{"compound": "NaCaCdP", "space_group": "F-43m", "method": "SCAN+rVV10", "conventional cell volume (Z = 4) [Å³]": 362.4}